{"formula": "BiSb3S3Te3", "sg": "Imm2, No. 44", "xc": "r2SCAN", "volume of the conventional unit cell (20 atoms) [Å³]": 563.1, "volume per atom [Å³]": 28.16}
{"formula": "AgTiCl6", "sg": "P-1, No. 2", "xc": "SevenNet-l3i5 (machine-learned potential)", "volume of the conventional unit cell [Å³]": 223.2, "number of atoms in the cell": 8}
{"formula": "ZnCd3Se4", "sg": "P-43m, No. 215", "xc": "PBE", "volume of the conventional unit cell [Å³]": 224.8, "number of formula units Z": 1}
{"formula": "Sn3As2Se6", "sg": "P-3", "xc": "r2SCAN", "volume of the conventional unit cell (11 atoms) [Å³]": 314.0}